Calculated properties

Calculations on Cu1 In1 Ir1 Mg1 (F4̄3m, #216) with r2SCAN yield a DOS at the Fermi level of 0.39 per eV per atom.
Calculations on Ac2 Hf1 N6 P2 (R3̄m, #166) with r2SCAN yield an average volume of actinium atoms by Bader partitioning of 22.1 Å³, an average volume of hafnium atoms by Bader partitioning of 10.0 Å³, an average volume of phosphorus atoms by Bader partitioning of 5.3 Å³ and an average volume of nitrogen atoms by Bader partitioning of 14.8 Å³.
Calculations on N3 Rb1 (R3̄m, #166) with PBEsol yield a G_VRH of 4.06 GPa, an E_VRH of 11.23 GPa, an elastic constant C11 of 20.28 GPa, an elastic constant C12 of 9.72 GPa and an elastic constant C13 of 14.48 GPa.
With r2SCAN+D3(BJ), we obtain for a 2D sheet of ordered W₀.₅Mo₀.₅S₂ (Cmm2, #35) (1 layer) a surface IP of 6.04 eV.
With r2SCAN, we obtain for VMoNi6 (Pmm2) a V 3d partial density of states at the Fermi level per eV per V atom of 1.01, a Mo 4d partial density of states at the Fermi level per eV per Mo atom of 0.99 and a Ni 3d partial density of states at the Fermi level per eV per Ni atom of 0.55.
With HSE06, we obtain for Au4 Cu4 Pt1 (I4/mmm, #139) a calculated bandgap of 0.00 eV.
Calculations on Mn3 O4 Sr1 (P3₁21, #152) with r2SCAN+U yield an average volume per atom of 14.1 Å³ per atom.
Calculations on Ag1 Cl8 Ga2 In1 (P3̄, #147) with r2SCAN+rVV10 yield a DOS effective mass md* of the conduction band of 0.65 mₑ, a conduction-band effective DOS at 300 K of 1.3e+19 cm^-3, a gap to the next-higher conduction band of 0.68 eV, a hole mass of 7.0 mₑ, a mdh* of 11 mₑ and an effective density of states at the valence band edge at 300 K of 9e+20 cm^-3.
Calculations on O6 Pb1 Sr1 Ti2 (Pmm2, #25) with r2SCAN yield a lowest ω_opt(Γ) (< 0 if imaginary) of 68.41 cm⁻¹, an orientation-averaged phonon thermal conductivity at 300 K of 3.702 W m⁻¹ K⁻¹ and an average κL at 300 K (isotopically pure) of 3.709 W m⁻¹ K⁻¹.
Calculations on Cl4 Cs2 Cu1 (Pnma, #62) with HSE06 yield a calculated smallest direct band-gap energy Eg,dir of 2.55 eV.
With r2SCAN shifted to the HSE06 gap, we obtain for InBS2 (R-3m) a calculated offset of the absorption onset above the band gap of 0.10 eV, a direct optical absorption onset E_onset at 10 μm⁻¹ of 2.55 eV, an absorption coefficient at 589 nm from direct transitions of 0.00 per μm and a photovoltaic efficiency limit of a 0.5 μm film from direct optical transitions of 15.1 %.
With r2SCAN+rVV10, we obtain for a film of CdGeAs₂(110) (I4̄2d) on AlInP₂(100) (P4̄m2) [zincblende (110)], fit 3 (remark: this method missed its lab check) a valence band offset Ev(CdGeAs₂) − Ev(AlInP₂) of 0.64 eV and a conduction band offset Ec(CdGeAs₂) − Ec(AlInP₂) of -1.04 eV.